YCu$_2$O$_4$ (No. 15); HSE06; net moment per formula unit 0.00 μB